When Mn5RhIr4Pd [I4mm] is calculated with DFT-r2SCAN, the unit cell volume (22 atoms) is 301.8 Å³.
We ran PET-OMAD-S (machine-learned potential) on WV3C4 [Amm2] and found that its unit cell volume is 184.3 Å³ and its number of atoms in the cell is 16.
We ran PET-OMat-S (machine-learned potential) on Zr2GaSi3 [C2/m] and found that its unit cell volume is 412.3 Å³ and its number of formula units Z is 4.
We ran DFT-PBEsol on LaLuCu2O2Se2 [P4mm] and found that its unit cell volume is 131.0 Å³, its number of atoms in the cell is 8 and its volume per atom is 16.37 Å³.
We ran r2SCAN+rVV10 on BeSb2 [C2/c] and found that its unit cell volume is 1241 Å³, its number of formula units Z is 16 and its volume per atom is 25.85 Å³.
We ran DFT-PBEsol on ZrTaCo [Fmmm] and found that its unit cell volume is 386.5 Å³ and its number of formula units Z is 8.
We ran DFT-HSE06 on AgCuBeGeTe4 [I-4] and found that its unit cell volume (Z = 2) is 435.2 Å³.
When Hf5Pb [P-62m] is calculated with DFT-r2SCAN, the unit cell volume (Z = 1) is 134.4 Å³ and the volume per atom is 22.40 Å³.
When HgTlInSnBr4 [Cm] is calculated with HSEsol, the unit cell volume (16 atoms) is 509.2 Å³.
When BaCO3 [P63/mmc] is calculated with MACE-MPA-0 (machine-learned potential), the unit cell volume (Z = 2) is 146.2 Å³.
When Mg4SSeTe2 [Amm2] is calculated with DFT-PBEsol, the unit cell volume is 911.5 Å³, the number of atoms in the cell is 32 and the volume per atom is 28.48 Å³.
We ran MACE-MPA-0+D3(BJ) (machine-learned potential) on cubic CsPbBr3 [Pm-3m] and found that its unit cell volume (5 atoms) is 209.7 Å³.
When Nb2Fe2GeSi [Pmc21] is calculated with DFT-r2SCAN, the unit cell volume is 171.8 Å³ and the number of atoms in the cell is 12.
We ran rMS-RPBEl on Ta2Mn2Cr3Ru [Pmmm] (remark: doubtful) and found that its unit cell volume is 112.6 Å³, its number of formula units Z is 1 and its volume per atom is 14.07 Å³.
When CsLiSe [P42/mmc] is calculated with DFT-PBEsol, the unit cell volume is 224.6 Å³ and the number of atoms in the cell is 6.
When CaZn3In4N4 [I4mm] is calculated with PET-OMAD-S (machine-learned potential) (remark: doubtful: it relaxed to a cell whose proportions differ from the given one's by over 8%), the unit cell volume is 374.0 Å³ and the number of formula units Z is 2.
We ran r2SCAN+U on La4MgMo2O12 [P-1] and found that its unit cell volume (19 atoms) is 240.2 Å³.
We ran DFT (LDA) on SrPb2(PF6)F5 [P1] and found that its unit cell volume (Z = 1) is 225.8 Å³.
When Li15GdCO7 [Cm] is calculated with DFT-r2SCAN, the unit cell volume is 447.4 Å³ and the number of atoms in the cell is 48.
When Ba2InHO3 [P4/nmm] is calculated with DFT-HSE06, the unit cell volume (Z = 2) is 245.8 Å³.
When Cd4Se3S [Amm2] is calculated with MACE-MPA-0 (machine-learned potential), the unit cell volume is 490.0 Å³ and the number of formula units Z is 2.
When W3MoO12 [P4mm] is calculated with DFT-PBEsol, the unit cell volume (16 atoms) is 223.0 Å³ and the volume per atom is 13.93 Å³.
When RbAu4Pb4 [P42/nmc] is calculated with r2SCAN+rVV10, the unit cell volume is 500.0 Å³, the number of formula units Z is 2 and the volume per atom is 27.78 Å³.
When Y2N [P-3m1] is calculated with DFT-PBEsol, the unit cell volume (3 atoms) is 61.61 Å³ and the volume per atom is 20.54 Å³.
We ran PET-OMat-S (machine-learned potential) on WMoGe2Si2 [Amm2] and found that its unit cell volume (12 atoms) is 173.8 Å³ and its volume per atom is 14.48 Å³.
When Zr2Zn2Ga [C2/m] is calculated with DFT-r2SCAN, the unit cell volume (20 atoms) is 357.8 Å³.
We ran r2SCAN+rVV10 on NaNiGe [P4/nmm] and found that its unit cell volume is 108.2 Å³, its number of atoms in the cell is 6 and its volume per atom is 18.04 Å³.
We ran DFT-r2SCAN on Y2ZnF8 [P21/c] and found that its unit cell volume is 271.3 Å³ and its number of atoms in the cell is 22.
We ran SOGGA11 on Hf4NbMoC6 [C2/m] and found that its unit cell volume (Z = 2) is 288.6 Å³.
When Fe2Zr3Si4 [C2/m] is calculated with SevenNet-0 (machine-learned potential), the unit cell volume (Z = 2) is 279.2 Å³ and the volume per atom is 15.51 Å³.
When Ga2Al3P4As [R3m] is calculated with DFT-PBEsol, the unit cell volume (hexagonal axes) is 623.8 Å³, the number of formula units Z is 3 and the volume per atom is 20.79 Å³.
When Sr8Pd3In4N5 [Immm] is calculated with DFT-r2SCAN, the unit cell volume is 934.4 Å³ and the number of atoms in the cell is 40.